r2SCAN predicts that LaMgSn (space group P63/mmc, No. 194) has an energy above the ground-state hull of 39 meV per atom, a cohesive energy per atom of 3.63 eV per atom, an electronic density of states at the Fermi level N(E_F) of 0.60 per eV per atom, an unrenormalized Sommerfeld coefficient γ_0 of 4.26 mJ/(mol K²), a D_calc of 5.60 g/cm3 and a formation enthalpy with spin-orbit coupling of -0.669 eV per atom.

r2SCAN predicts that Nb5Te4 (space group I4/m, No. 87) has an energy above the ground-state hull of 17 meV per atom, a cohesive energy per atom of 5.03 eV per atom, an electronic density of states at the Fermi level N(E_F) of 0.57 per eV per atom, an unrenormalized Sommerfeld coefficient γ_0 of 12.06 mJ/(mol K²), a D_calc of 8.11 g/cm3 and a formation enthalpy with spin-orbit coupling of -0.437 eV per atom.